Crystal  Space group  Functional  Result
rhombohedral TiBaO₃  -  DFT-PBE  unit cell volume (hexagonal axes, 15 atoms) 202.0 Å³; volume per atom 13.46 Å³
BaSrLi  I4mm  DFT-r2SCAN  conventional cell volume 290.0 Å³; number of atoms in the cell 6
Al₃In₄P₇  R3m  DFT-r2SCAN  cell volume V (hexagonal axes) 984.1 Å³; number of formula units Z 3
CdAlLa₂  P4/mmm  DFT-HSE06  unit cell volume 116.4 Å³; number of atoms in the cell 4; volume per atom 29.11 Å³
elpasolite LaNaCs₂F₆  -  DFT-r2SCAN  volume of the conventional unit cell 790.8 Å³; number of atoms in the cell 40; volume per atom 19.77 Å³
rutile WO₂  P4₂/mnm  DFT-PBE  unit cell volume (6 atoms) 67.78 Å³
Ga3Al3N2As4  P3m1  DFT-r2SCAN  cell volume 225.1 Å³; number of formula units Z 1
CsO₃Br  R3m  DFT-PBEsol  cell volume (hexagonal axes, Z = 3) 294.8 Å³